formula; space group; method; elastic shear modulus [GPa]; modulus of elasticity [GPa]
CaZn2; Imma; r2SCAN; 27; 69